Calculations on Cs₂CuAlCl₆ [No. 225] with PET-MAD-S 1.6 (machine-learned potential) yield a unit cell volume of 991.8 Å³, a number of formula units Z of 4 and a volume per atom of 24.79 Å³.

Calculations on MgPt₂ [No. 227] with PBE yield a unit cell volume (24 atoms) of 421.9 Å³ and a volume per atom of 17.58 Å³.

With SevenNet-l3i5+D3(BJ) (machine-learned potential), we obtain for rock-salt CsCl [Fm-3m] a unit cell volume of 341.4 Å³ and a number of atoms in the cell of 8.

Calculations on MgSiO₂(OH)₂ [No. 6] with HSE06+D3 yield a unit-cell volume of 56.32 Å³ and a number of atoms in the cell of 8.